Calculated properties

We ran r2SCAN0 on Ba2Sn3O8 [C2/m] and found that its total magnetic moment per atom is 0.0 Bohr magnetons per atom.

When Cu6CoO8 [Fm-3m] is calculated with r2SCAN+U, the total magnetic moment per atom is 0.0 Bohr magnetons per atom.

We ran mTASK on Gd3In5O12 [Ia-3d] and found that its total magnetic moment per atom is 1.1 Bohr magnetons per atom.

When TiCo2Zn [Fm-3m] is calculated with r²SCAN, the total magnetic moment per atom is 0.0 Bohr magnetons per atom.

We ran r²SCAN on Ba7Sr2 [P-62m] and found that its total magnetic moment per atom is 0.0 Bohr magnetons per atom.

When RbCu2HgCl6 [P-1] is calculated with r2SCAN+U+rVV10, the total magnetic moment per atom is 0.0 Bohr magnetons per atom.

We ran r²SCAN on Na2CdCl4 [Pbam] and found that its total magnetic moment per atom is 0.0 Bohr magnetons per atom.

We ran MGGAC on Fe2CrCSn [P4/mmm] (+2% biaxial strain in the (001) plane) and found that its total magnetic moment per atom is 1.2 Bohr magnetons per atom.